Calculated properties

PBE0 predicts that Pb3Zn2S2Te3 (space group #44) has a calculated VBM–CBM gap of 1.1 eV. PBEsol predicts that Sc3Au2Cu (space group #164) has a cell volume per atom of 18 Å3/atom. r²SCAN+U gives YMnO3 (space group P21/m) an energy above the convex hull of 41 meV/atom and a D_calc of 5.02 g/cm3. In the lab, YMnO3 (hexagonal, P63cm) shows a density of 5.14 g/cm³ (single crystal). r²SCAN shifted to the HSE06 gap predicts that Mg30CdZnO32 (space group #123) has a long-wavelength limit of the optical refractive index n∞ of 1.71, an electronic dielectric constant of 2.92, a n(589 nm) of 1.73, a long-wavelength Δn of 0.004, an optical anisotropy Δn (589 nm) of 0.004 and an Abbe number of 62. r²SCAN with HSE06 band edges predicts that a magnesium vacancy in MgZrN2 (space group #141) (optimal growth conditions for forming the defect) has a formation energy (charge +4, Fermi level at VBM) of 2.54 eV, a formation energy (charge +3, Fermi level at VBM) of 3.37 eV, a formation energy (charge +2, Fermi level at VBM) of 4.32 eV and a formation energy (charge -2, Fermi level at VBM) of 5.37 eV. HSE06 + SOC predicts that Al0.5Ga0.5P/GaAs0.5P0.5 on Al0.5Ga0.5P(001) has a conduction band offset of GaAs0.5P0.5 with respect to Al0.5Ga0.5P of 0.293 eV, a valence band offset of Al0.5Ga0.5P with respect to GaAs0.5P0.5 of -0.683 eV, a calculated Eg(Al0.5Ga0.5P) of 2.233 eV and a calculated Eg(GaAs0.5P0.5) of 1.844 eV. PET-OMAD-S (machine-learned potential) predicts that Pb2MgSSe2 (space group #107) has a wavenumber of the lowest-lying optical phonon at the Brillouin zone centre (negative if imaginary) of 24.95 1/cm. HSE06 predicts that KBrCl2 (space group #166) has a wavenumber of the lowest-lying optical phonon at the Brillouin zone centre (negative if imaginary) of 35.21 1/cm. r2SCAN predicts that ScMn6Ge6 (space group #191) has an average Bader volume of Sc of 10.9 Å³, an average Bader volume of Mn of 11.6 Å³ and an average Bader volume of Ge of 17.3 Å³. r2SCAN gives Ho3Ni6Ga2 (space group Im-3m) a Ga NQCC (absolute value) of 20.8 MHz and a Ga NQR frequency ν_NQR (highest line) of 10.4 MHz. r²SCAN+rVV10 predicts that Cs3Y2PaSe6 (space group #12) has an EFG tensor eigenvalue Vzz for Y of 1.14 ×10²¹ V/m² and a η of the EFG at Y of 0.02. r²SCAN+rVV10 predicts that NaYSn2Br8 (space group P2/m) has a ΔEf of -1.4 eV/atom. r2SCAN predicts that YAu2ZnGa (space group #119) has a free-carrier plasma energy without interband screening of 6.35 eV, a lowest bare plasma energy over all polarisations of 5.23 eV, a lowest plasmon excitation energy of 12.34 eV, a LSPR quality factor −ε′/ε″ (λ = 633 nm) of 0.70, a fraction of incident sunlight absorbed by an opaque specimen of 32 % and a visible light transmission (VLT) through a 10 nm film of 37 %. AM05 gives Ti2AlC MAX phase (space group #194) (remark: the same as without the splitting, since it is a metal in AM05) a maximum phonon frequency at Γ with the non-analytical term correction of 668 1/cm. r²SCAN+rVV10 with HSE06 band edges predicts that Pm-3m HoHg(100) on P21/m V2O5(001) (remark: this method failed a lab check: a barrier's change between two metals on one substrate; 4f levels left out) has an Ec − EF at the interface of 0.210 eV and an EF − Ev at the interface of 2.62 eV. r2SCAN gives Sr5Ga2Sn5 (space group #12) a CIELAB lightness L* of 74, an a* value of 0.00, a b* (CIELAB color) of 2 and a C* (CIELAB color) of 2. r²SCAN+rVV10 gives C36H42Cr (space group #5) a first-order pressure coefficient of the electronic gap of 17.6 meV/GPa, a calculated dE_g/d ln V of -0.18 eV, a calculated V(∂Eg^dir/∂V) of -0.30 eV and a hydrostatic bulk modulus of 10.1 GPa. r2SCAN predicts that the (100) facet of Th3P4-type Nd3S4 (outermost layer a half-occupied layer of Nd, subsurface 2 S) has a vertical relaxation of surface neodymium (negative towards the centre of the slab) of -0.24 angstrom. r²SCAN + SOC predicts that p-type transport in Bi6Ti3TeO18 (space group #1) (remark: The holes are so heavy that they may hop rather than move in bands, which the calculation assumes) has a Seebeck coefficient at 900 K and a carrier concentration of 1e+18 cm⁻³ of 818 uV/K, a Seebeck coefficient at 900 K and a carrier concentration of 1e+19 cm⁻³ of 619 uV/K, a Seebeck coefficient at 900 K and a carrier concentration of 1e+20 cm⁻³ of 421 uV/K and a Seebeck coefficient at 900 K and a carrier concentration of 1e+21 cm⁻³ of 221 uV/K. r2SCAN predicts that LaYS2 (space group #123) has an ε″ (interband, 3 eV) of 1.7 and an ε″ (interband, 5 eV) of 3.8. r2SCAN gives SrLa2PtO5 (space group #127) a La NQCC (absolute value) of 32.9 MHz and a La NQR frequency ν_NQR (highest line) of 6.39 MHz. r2SCAN gives LiSrAsS3 (space group #14) a conduction-band effective mass of 0.47 m_e. HSE06 + SOC gives the GaAs/AlAs0.0625P0.75Sb0.1875 heterojunction grown on GaAs(001) a valence band offset of GaAs with respect to AlAs0.0625P0.75Sb0.1875 of 0.425 eV, a calculated Eg(GaAs) of 1.304 eV and a calculated Eg(AlAs0.0625P0.75Sb0.1875) of 1.536 eV. GFN1-xTB (tight binding) gives Pd7Cu (space group #225) a modulus of rigidity (Hill average) of 16.80 GPa, an isotropic Young's modulus in the Voigt–Reuss–Hill (VRH) scheme of 48.47 GPa, a C11 of 155.5 GPa, a C12 of 131.7 GPa, a C44 of 21.19 GPa and a νH of 0.442. r2SCAN gives thallium nickelate (TlNiO3) (space group #62) an absolute value of the spin moment μS at the Ni site (SOC included) of 0.97 μ_B and a total spin magnetization with SOC of 1.00 μB per formula unit. r2SCAN predicts that the (110) facet of lithium indium tungstate (LiInW2O8) (space group #15) (outermost layer O, subsurface O, from the bulk band edges) has a VBM depth below vacuum of 8.9 eV. PBEsol gives TiFe3 (space group #221) (remark: doubtful: the cell is unstable against strain in DFT) a C11 of 125.7 GPa, a C12 of 208.1 GPa and a C44 of 34.35 GPa. r2SCAN gives CsSiAsTe (space group #15) a cell volume per atom of 35 Å3/atom. r²SCAN+rVV10, against HSE06's band edges gives Au on Ge's site in beta-GeS2 (space group P21/c) a donor energy level below the bottom of the conduction band of 2.69 eV, an acceptor charge transition level referenced to the VBM of 1.53 eV and a min(ET − EV, EC − ET) for the deepest defect level of 1.53 eV. r2SCAN gives Cu2AgInTiSe4 (space group #111) a ΔEf of -0.6 eV/atom. r2SCAN predicts that MgPdAl (space group #62) has an ε″ (interband, 3 eV) of 8.9 and an ε″ (interband, 5 eV) of 4.6. HSE06 predicts that NiIr7 (space group I4/mmm) has a calculated VBM–CBM gap of 0.0 eV.